When nickel platinum silicide (NiPtSi2) (P2_1/m, monoclinic) is calculated with r2SCAN with the coupling to phonons, the electronic heat capacity coefficient γel (r2SCAN functional) is 5.39 mJ/(mol K²). When orthorhombic CuS (Cmcm) is calculated with r2SCAN with the coupling to phonons, the electronic heat capacity coefficient γel (r2SCAN functional) is 1.78 mJ/(mol K²). When the Ca-Cu compound Ca4Cu (C2/m, monoclinic) is calculated with r2SCAN with the coupling to phonons, the electronic heat capacity coefficient γel (r2SCAN functional) is 10.62 mJ/(mol K²). When Ti4Be2ZnB4 (Cmmm) is calculated with r2SCAN with the coupling to phonons, the electronic heat capacity coefficient γel (r2SCAN functional) is 9.76 mJ/(mol K²).